Crystal, Space group, System, Functional, Remark, Result
YbAs2O6, P-31m, -, DFT (r2SCAN), -, mean Bader charge on ytterbium atoms 1.87 e; mean Bader charge on arsenic atoms 2.77 e; mean Bader charge on oxygen atoms -1.24 e
GaBiO4, Cmmm, [100]–[001] shear strain: +4.5%, MACE-MPA-0 (machine-learned potential), without LO-TO splitting, highest Γ-point phonon frequency 603 cm^-1
CaMgAgAu, F-43m, -, DFT (r2SCAN), -, Fermi-level density of states g(E_F) in the presence of SOC 0.40 per eV per atom
Cs5Ce2F12, C2/m, -, r²SCAN+U, -, minimum Ce–F interatomic distance 2.27 Å; minimum Cs–F interatomic distance 2.78 Å
urea (CH4N2O), -, pressurized to 2 GPa, GLLB-SC, -, directionally averaged hole effective mass (harmonic mean) 5.161 m0
RbTlF4, Pbcm, -, DFT (r2SCAN), has imaginary modes, electronic dielectric constant 2.37; ε_0 − ε_∞ 6.33; refr. index 1.54; birefringence magnitude 0.012; below-gap reflectance 0.045; electronic polarizability 8.15 Å³ per formula unit
MgTiPd2Bi2, I-42d, -, DFT (r2SCAN), -, "occupation n_6p per Bi atom 3.9; bismuth 6p band centre (filled states only, valence band top at zero) -3.31 eV"
hexagonal BaTiO3, P6_3/mmc, "Al substituting for Ti (AlTi), 2a site at x = 0, y = 0, z = 0, growth conditions giving the lowest defect formation energy", r²SCAN with HSE06 band edges, "The perfect crystal gains by a distortion that a defect or a carrier set off in another calculation, so it is probably unstable at 0 K, and these numbers are for the undistorted form", formation energy at the VBM for charge state -1 1.72 eV
MnSbS2Cl, Pnma, -, r²SCAN+rVV10 shifted to the HSE06 gap, -, calculated absorption onset relative to the band gap 0.29 eV; energy at which direct absorption first reaches 10 per micrometre 3.07 eV; α_direct at λ = 589 nm 0.00 per μm; ideal PCE at 0.5 μm absorber thickness (direct transitions only) 6.4 %
Na2SiO3, Cmc2_1, evaluated at temperature T = 600 K, DFT (r2SCAN), -, frequency below which phonons contribute 50% of κ_L in 100 nm grains 95 cm^-1; frequency below which phonons contribute 90% of κ_L in 100 nm grains 588 cm^-1
CoPtZnGa, F-43m, -, DFT (r2SCAN), -, magnetization M 0.00 μB/atom
RbCoIrCl6, C2, recoil-free γ-ray resonance absorption by iridium-193, r²SCAN+rVV10, -, isomer shift at Ir nuclei with respect to a metallic Ir absorber -1.96 mm/s